Calculated properties

V2Te2O7F2 [P-1]
functional: r²SCAN+U+rVV10
energy above hull: 14 meV/atom
density: 5.09 g/cm³
formation energy with spin-orbit coupling: -1.980 eV/atom

Ag2CsAtCl2 [P21/m]
functional: r²SCAN+rVV10
energy above hull: 2 meV/atom
density: 5.48 g/cm³
formation energy with spin-orbit coupling: -1.035 eV/atom

RbTaI6 [F-43m]
functional: r²SCAN+rVV10
energy above hull: 43 meV/atom
cohesive energy: 3.03 eV/atom
density: 4.73 g/cm³
formation energy with spin-orbit coupling: -0.783 eV/atom

MnZnRb2F6 [Fm-3m]
functional: r²SCAN+U
energy above hull: 0.0 meV/atom
density: 4.63 g/cm³

Cs6Au2I3Cl [C2/m]
functional: r²SCAN+rVV10
energy above hull: 71 meV/atom
cohesive energy: 2.82 eV/atom
density: 4.46 g/cm³
formation energy with spin-orbit coupling: -1.300 eV/atom

NbSBr [F-43m]
functional: DFT-r2SCAN
energy above hull: 14 meV/atom
cohesive energy: 4.83 eV/atom
density: 4.93 g/cm³

Li2TeO3 [P-1]
functional: r²SCAN+rVV10
energy above hull: 0.0 meV/atom
cohesive energy: 4.18 eV/atom
density: 3.99 g/cm³
formation energy with spin-orbit coupling: -1.793 eV/atom

Bi3SrO4Cl3 [I4mm]
functional: r²SCAN+rVV10
energy above hull: 23 meV/atom
cohesive energy: 4.11 eV/atom
density: 7.11 g/cm³
formation energy with spin-orbit coupling: -1.721 eV/atom

TlSrCeCl6 [P-31c]
functional: r²SCAN+U
energy above hull: 60 meV/atom
density: 3.38 g/cm³

Ag3CoC6N6 [P-31m]
functional: DFT-r2SCAN
energy above hull: 370 meV/atom
cohesive energy: 5.12 eV/atom
density: 3.14 g/cm³

C17H15N3O3 [Cc]
functional: r²SCAN+rVV10
energy above hull: 305 meV/atom
cohesive energy: 5.04 eV/atom
density: 1.48 g/cm³

UPbNa2S4 [P2/m]
functional: DFT-r2SCAN
energy above hull: 20 meV/atom
cohesive energy: 4.22 eV/atom
density: 5.27 g/cm³
formation energy with spin-orbit coupling: -1.403 eV/atom

TaAlCa2O6 [C2/m]
functional: DFT-r2SCAN
energy above hull: 9 meV/atom
cohesive energy: 6.63 eV/atom
density: 5.75 g/cm³
formation energy with spin-orbit coupling: -3.355 eV/atom

LiNa2BO3 [C2]
functional: DFT-r2SCAN
energy above hull: 30 meV/atom
cohesive energy: 4.85 eV/atom
density: 2.50 g/cm³

CaCoH3 [Pm-3m]
functional: DFT-r2SCAN
energy above hull: 5 meV/atom
cohesive energy: 3.28 eV/atom
density: 3.87 g/cm³

Mg2TiTa2O8 [C2/c]
functional: r²SCAN+U
energy above hull: 56 meV/atom
density: 6.55 g/cm³
formation energy with spin-orbit coupling: -3.097 eV/atom

Sc2YCs3Te6 [C2/m]
functional: r²SCAN+rVV10
energy above hull: 7 meV/atom
cohesive energy: 4.05 eV/atom
density: 5.08 g/cm³
formation energy with spin-orbit coupling: -1.534 eV/atom

Pb2Tl2KBr7 [Imm2]
functional: r²SCAN+rVV10
energy above hull: 94 meV/atom
cohesive energy: 2.95 eV/atom
density: 5.18 g/cm³
formation energy with spin-orbit coupling: -1.025 eV/atom

HgS2O6F2 [P-3]
functional: r²SCAN+rVV10
energy above hull: 0.0 meV/atom
cohesive energy: 3.76 eV/atom
density: 4.15 g/cm³
formation energy with spin-orbit coupling: -1.416 eV/atom

LiTl2Rh3F12 [R-3m]
functional: DFT-r2SCAN
energy above hull: 18 meV/atom
cohesive energy: 3.82 eV/atom
density: 5.87 g/cm³
formation energy with spin-orbit coupling: -1.988 eV/atom

MgRbCs2Br5 [Immm]
functional: r²SCAN+rVV10
energy above hull: 51 meV/atom
cohesive energy: 3.20 eV/atom
density: 3.79 g/cm³

Cu2BaTe2Se6 [P-1]
functional: r²SCAN+rVV10
energy above hull: 97 meV/atom
cohesive energy: 3.33 eV/atom
density: 5.51 g/cm³
formation energy with spin-orbit coupling: -0.446 eV/atom

PdMn2Cl8 [C2/m]
functional: r²SCAN+U+rVV10
energy above hull: 135 meV/atom
density: 2.90 g/cm³

PdFeRbF6 [P312]
functional: r²SCAN+U
energy above hull: 37 meV/atom
density: 3.77 g/cm³